Simulation summary

Formula; Space group; Case; Method; Remark; Result
WZn₂O₄; C2/c, no. 15; interstitial H; DD-RSH-CAM; -; "E(+1/0) - E_VBM 1.32 eV; E_CBM - E(+1/0) 0.79 eV; E(0/−1) - E_VBM 1.94 eV; E_CBM - E(0/−1) 0.17 eV"
ordered Hf₀.₅Zr₀.₅O₂; Pc, no. 7; defect pair of Mg on the Hf site and Mg on the Hf site, ordered arrangement of the alloy atoms; DFT-HSE06; "the host may rearrange around Mg_Hf–Mg_Hf(0); the host may rearrange around Mg_Hf–Mg_Hf(-2)"; "E(0/−2) - E_VBM 1.35 eV; E_CBM - E(0/−2) 4.24 eV"